{"compound": "C12H10BiI3N2", "space_group": "P-1, triclinic", "method": "r2SCAN+rVV10", "B0 [GPa]": 16}
{"compound": "sodium chlorate", "space_group": "P2_13, cubic", "method": "optB86b-vdW", "B0 [GPa]": 30, "experiment": "bulk modulus = 25.58 GPa (cubic, 298 K, adiabatic, from single-crystal constants, ultrasonic pulse)"}
{"compound": "Y3GeTe2", "space_group": "Immm, orthorhombic", "method": "r2SCAN+rVV10", "B0 [GPa]": 67}
{"compound": "Ni5Cu", "space_group": "P-6m2", "method": "DFT-r2SCAN", "B0 [GPa]": 202}
{"compound": "ScSb3Te6", "space_group": "R-3m, rhombohedral", "method": "r2SCAN+rVV10", "B0 [GPa]": 30}
{"compound": "Sc2Cu2Zn", "space_group": "Immm, orthorhombic", "method": "DFT-r2SCAN", "B0 [GPa]": 97}
{"compound": "NbTaV", "space_group": "Imma, orthorhombic", "method": "DFT-PBEsol", "B0 [GPa]": 196}
{"compound": "HfTa5C5", "space_group": "C2/m, monoclinic", "method": "DFT-r2SCAN", "B0 [GPa]": 290}
{"compound": "PbTi3O7", "space_group": "P21/m", "method": "DFT-r2SCAN", "B0 [GPa]": 151}
{"compound": "Zr3Se4", "space_group": "Cmmm, orthorhombic", "method": "DFT-r2SCAN", "B0 [GPa]": 86}
{"compound": "Sr12Fe8O27", "space_group": "P-1, triclinic", "method": "r2SCAN+U", "B0 [GPa]": 133}
{"compound": "ZrSiC2", "space_group": "P6_3mc, hexagonal", "method": "PET-OMAD-S (machine-learned potential)", "B0 [GPa]": 158}